SiGe (P63/mmc) by PET-OMat-S (machine-learned potential) (remark: doubtful: it relaxed to a cell whose proportions differ from the given one's by over 8%) => cell volume 73.68 Å³, number of formula units Z 2
manganese rhodium selenide MnRhSe₄ (P2/m) by r2SCAN+rVV10 => cell volume (6 atoms) 119.5 Å³, volume per atom 19.92 Å³